- La3Au2Si4 in C2/m: DFT (PBEsol) density of states within about 0.2 eV of the Fermi energy 0.485 states/eV per atom, isotropic shear modulus μ (Hill approximation) 58.38 GPa, VRH Young's modulus 146.1 GPa, Poisson's ratio ν_H in the Hill approximation 0.252, longitudinal wave velocity of the polycrystalline aggregate 4.777 km/s, polycrystalline shear wave velocity 2.752 km/s
- rhombohedral Y₂SbSe in R-3m, with the lattice vectors of Sc₂SbSe: mBEEF density of states within about 0.2 eV of the Fermi energy 0.316 states/eV per atom, average electron speed at the Fermi level 7.532 10⁵ m/s
- trigonal AuNi₂InSn₄ in P-3m1, (11-20)-plane biaxial strain: -0.5%: DFT (r2SCAN) density of states within about 0.2 eV of the Fermi energy 0.392 states/eV per atom, strain energy 0.478 meV/atom, average of the two in-plane principal stresses (tension taken as positive) -0.757 GPa
- CuPd in P3m1, on the lattice of RhPd: HSEsol+SOC density of states within about 0.2 eV of the Fermi energy 0.409 states/eV per atom, average electron speed at the Fermi level 7.521 10⁵ m/s
- V2TaSi2 in P4/mbm: DFT (PBEsol) (remark: doubtful: the average over energy may be far from the value at the Fermi level itself, and can even change the other way) density of states within about 0.2 eV of the Fermi energy 0.818 states/eV per atom
- orthorhombic PtBiTe in Pmn2₁, uniaxial [001] strain of +2.4%, laterally clamped: DFT (r2SCAN) density of states within about 0.2 eV of the Fermi energy 0.522 states/eV per atom, strain energy 6.731 meV/atom, uniaxial stress σ (positive in tension) 3.255 GPa
- Ni2Cu3 in P-3m1: r2SCAN+rVV10 density of states within about 0.2 eV of the Fermi energy 1.065 states/eV per atom
- tetragonal Fe₃Pt₂ in I4/mmm: DFT (r2SCAN) density of states within about 0.2 eV of the Fermi energy 0.663 states/eV per atom, near-E_F spin polarization -63.87 %, largest atomic spin magnetic moment 3.289 μB
- TaNiSi in F-43m: vdW-DF3-opt1 density of states within about 0.2 eV of the Fermi energy 0.760 states/eV per atom, average electron speed at the Fermi level 3.720 10⁵ m/s
- WSi in P213: DFT (r2SCAN) density of states within about 0.2 eV of the Fermi energy 0.543 states/eV per atom
- orthorhombic NbSi in Pnma: r2SCAN+rVV10 density of states within about 0.2 eV of the Fermi energy 0.512 states/eV per atom
- hexagonal ZrAgZn in P-62m: DFT (PBEsol) density of states within about 0.2 eV of the Fermi energy 0.813 states/eV per atom, isotropic shear modulus μ (Hill approximation) 31.44 GPa, VRH Young's modulus 86.77 GPa, elastic constant C11 150.8 GPa, elastic constant C12 102.1 GPa, elastic constant C13 105.2 GPa
- hexagonal MnSi₂ (manganese disilicide) in P6₄22: PBEsol+SOC density of states within about 0.2 eV of the Fermi energy 0.389 states/eV per atom, largest atomic spin magnetic moment 1.060 μB, magnitude of the largest atomic orbital magnetic moment 0.004 μB
- tetragonal Co₅Ru₄ in I4/mmm: rSCAN density of states within about 0.2 eV of the Fermi energy 0.929 states/eV per atom, near-E_F spin polarization -18.70 %, largest atomic spin magnetic moment 1.938 μB
- cubic titanium(IV) carbide, +1% uniaxial deformation along [110]: hybrid DFT (HSE06) density of states within about 0.2 eV of the Fermi energy 0.098 states/eV per atom, strain energy 1.414 meV/atom, uniaxial stress σ (positive in tension) 4.745 GPa
- (100) tetragonal CaMnAsH surface in P4/nmm, film thickness 3.8 Å: DFT (r2SCAN) density of states within about 0.2 eV of the Fermi energy 0.274 states/eV per atom, near-E_F spin polarization -4.25 %, largest atomic spin magnetic moment 3.684 μB
- AmO2 in P42/mnm: r2SCAN-L (remark: doubtful) density of states within about 0.2 eV of the Fermi energy 0.568 states/eV per atom, near-E_F spin polarization 100 %
- cubic AgRhPdZn in F-43m: DFT-LDA density of states within about 0.2 eV of the Fermi energy 0.943 states/eV per atom, average electron speed at the Fermi level 2.496 10⁵ m/s, isotropic shear modulus μ (Hill approximation) 33.24 GPa, VRH Young's modulus 94.32 GPa, elastic constant C11 198.5 GPa, elastic constant C12 190.5 GPa
- tetragonal SrZn₃Si in I4mm: LAK (remark: doubtful) density of states within about 0.2 eV of the Fermi energy 0.280 states/eV per atom
- tetragonal RbAuF₄ (rubidium tetrafluoroaurate(III)) in P4/mmm: DFT-LDA density of states within about 0.2 eV of the Fermi energy 0.157 states/eV per atom
- HfPtSSe3 in P3m1, at 6 GPa: rVV10 density of states within about 0.2 eV of the Fermi energy 0.176 states/eV per atom
- rhombohedral Co₂Ag₂Cu₃ in R3m: DFT-LDA density of states within about 0.2 eV of the Fermi energy 0.828 states/eV per atom, near-E_F spin polarization -61.28 %, largest atomic spin magnetic moment 1.559 μB
- A15 niobium-three-tin, uniaxial [111] strain of +2%, laterally clamped: DFT (PBEsol) density of states within about 0.2 eV of the Fermi energy 1.439 states/eV per atom, strain energy 4.638 meV/atom, uniaxial stress σ (positive in tension) 3.817 GPa
- hexagonal TiCuZn in P6₃/mmc: PBEsol+SOC density of states within about 0.2 eV of the Fermi energy 0.675 states/eV per atom